Computed values

TlSe-type KInS2 (I4/mcm); r2SCAN+rVV10; unit cell volume (Z = 4): 397.4 Å³; volume per atom: 24.84 Å³